rVV10 gives ScBi2Te4 in R-3m a cell volume V (hexagonal axes) of 704.4 Å³ and a number of formula units Z of 3. PBEsol gives LuYSc2O6 in P4/mmm a cell volume V of 124.4 Å³ and a number of formula units Z of 1. PET-MAD-S 1.6 (machine-learned potential) gives Sn2SSe in R-3m a cell volume V (hexagonal axes, 12 atoms) of 312.5 Å³. r2SCAN predicts that Co2Ru5 in Cmc21 has a cell volume V (Z = 12) of 1076 Å³ and a volume per atom of 12.81 Å³.